{"formula": "BaNi₂AsP", "sg": "I4mm", "xc": "DFT (r2SCAN)", "DOS(EF) [per eV per atom]": 0.69}